Simulation summary

Crystal; Space group; Case; Functional; Remark; Result
orthorhombic SrSi₆N₈; Imm2, No. 44; -; DFT-r2SCAN; signs depend on the cell's orientation; "piezoelectric stress coefficient (e15) -0.61 C/m²; piezoelectric stress coefficient (e24) 0.29 C/m²; piezoelectric stress coefficient (e31) -1.08 C/m²; piezoelectric stress coefficient (e32) 0.14 C/m²; piezoelectric stress coefficient (e33) -1.13 C/m²"
cubic Ga₄Rh₄Ca₃; I-43m, No. 217; -; DFT-r2SCAN; -; bulk modulus 101 GPa
Hg2Te2O7; C2/c; -; DFT-r2SCAN; -; "electron density of states mass 2.0 m_e; effective density of conduction states at 300 K 7.3e+19 per cm³; distance to the next conduction band 0.13 eV; hole mass 8.0 m_e; hole density of states mass 11 m_e; effective density of valence states at 300 K 8.7e+20 per cm³"
tetragonal IrNi₂Ta; P4/mmm, No. 123; -; DFT-r2SCAN; -; "field gradient Vzz (Ta) 6.60 ×10²¹ V/m²; field gradient's asymmetry (Ta) 0.00; quadrupole coupling size (Ta) 506 MHz; highest NQR line (Ta) 108 MHz; field gradient Vzz (Ni) 2.97 ×10²¹ V/m²; field gradient's asymmetry (Ni) 0.66"
tetragonal InRh₂Pu₂; P4/mbm, No. 127; (100) surface plane, 11.1 Å slab; DFT-PBEsol; -; surface energy 1.52 J/m²
RbKV2Br8; R-3; -; DFT-HSE06; -; calculated least direct gap 3.23 eV
rhombohedral ZnTe₆O₁₃; R-3, No. 148; -; DFT-HSE06; -; calculated band gap 4.26 eV
monoclinic RuAuTe₄; P2/m, No. 10; (001) surface plane, top layer half a plane of Au, then Te; r²SCAN+rVV10; -; tensile surface stress averaged over directions 1.5 N/m
monoclinic Mn₉Nb₂Y; C2/m, No. 12; -; DFT-r2SCAN; -; "electrons per atom (filled shells, Y 4d) 2.5; band centre from the Fermi level (filled shells, Y 4d) -2.02 eV; electrons per atom (filled shells, Nb 4d) 4.4; band centre from the Fermi level (filled shells, Nb 4d) -1.86 eV; electrons per atom (filled shells, Mn 3d) 5.6; band centre from the Fermi level (filled shells, Mn 3d) -3.01 eV"
tetragonal Ca₂GeB₂O₇; P-42₁m, No. 113; -; DFT-r2SCAN; -; "electron density of states mass 0.61 m_e; effective density of conduction states at 300 K 1.2e+19 per cm³; distance to the next conduction band 1.56 eV; hole mass 8.1 m_e; hole density of states mass 18 m_e; effective density of valence states at 300 K 1.9e+21 per cm³"
rhombohedral Pt₇Ag; R-3m, No. 166; 7.5 GPa; DFT-r2SCAN; -; density of states within about 0.2 eV of the Fermi level 1.435 states/eV per atom
NdCuW2O8; P-1; (001) surface, ending in half a plane of Cu over O, from the bulk band edges; DFT-HSE06; 4f levels left out; surface electron affinity 4.48 eV
cubic Pt₆La₄O₁₉; I23, No. 197; -; DFT-r2SCAN; -; "field gradient Vzz (La) 6.03 ×10²¹ V/m²; field gradient's asymmetry (La) 0.00; quadrupole coupling size (La) 30.0 MHz; highest NQR line (La) 6.44 MHz"
CsCl-type NpTe; -; -; r²SCAN+rVV10; -; "sizes of spin moments (with spin-orbit coupling, Np) 4.12 μB; net spin moment (with spin-orbit coupling) 4.81 μB per formula unit"
triclinic MoSn₂F₈; P-1, No. 2; -; r²SCAN+U+rVV10 shifted to the HSE06 gap; -; "refractive index at 589 nm (at 45° from a) 1.79; refractive index at 589 nm (at 48° from b) 1.90; refractive index at 589 nm (at 5° from c) 1.93"
monoclinic ZrGa₂Br₄Cl₂; C2/m, No. 12; -; DFT-HSE06; -; calculated band gap 3.08 eV